Simulation summary

Task: estimate the r2SCAN result for LiBaF3 (Pm-3m) (remark: without LO-TO splitting).
Answer: highest Γ-point phonon frequency 379 cm-1

Task: estimate the r2SCAN result for ZrTi2Ag (P4/mmm).
Answer: Ti–Ag nearest-neighbor distance 2.89 angstrom and Zr–Ti nearest-neighbor distance 3.01 angstrom

Q: What does r2SCAN give for MgGaAlO4 (P4122) (600 K)?
A: The lattice thermal conductivity (κ_l) along [100] is 16 W/(m·K), the LTC along the b-axis is 16 W/(m·K) and the κ_L along c is 17 W/(m·K).

Task: estimate the r2SCAN result for ZrNiAl5 (P4/mmm).
Answer: mean imaginary dielectric constant ε₂ due to interband transitions at wavelengths of 800 to 2500 nm 26